DFT results

| Formula | Symmetry | Functional | Result |
|---|---|---|---|
| Mo2SnP | Pmn21 | r²SCAN+SOC | volume per atom 16.9 A^3/atom |
| Sc4As3Se | Cmmm | HSE06 | wavenumber of the lowest-lying optical phonon at the Brillouin zone centre (negative if imaginary) 105.6 cm-1 |